Computed values

orthorhombic Zr2Ni2Cu (space group Immm, no. 71) by r²SCAN -> net magnetic moment 0.00 μB per formula unit